According to DFT (r2SCAN), hexagonal SrCa<sub>3</sub>Al<sub>4</sub>Si<sub>4</sub> (space group P-6m2, No. 187) has a unit cell volume of 275.5 Å³ and a number of atoms in the cell of 12.
According to r2SCAN-L, rhombohedral cesium germanium bromide (space group R3m, No. 160) has a conventional cell volume (hexagonal axes, 15 atoms) of 545.2 Å³.
According to DFT (r2SCAN), tetragonal V<sub>3</sub>W<sub>5</sub> (space group P4/mmm, No. 123) has a unit-cell volume (8 atoms) of 118.4 Å³.
According to DFT (PBEsol), polar orthorhombic zirconia has a unit-cell volume of 134.7 Å³, a number of formula units Z of 4 and a volume per atom of 11.22 Å³.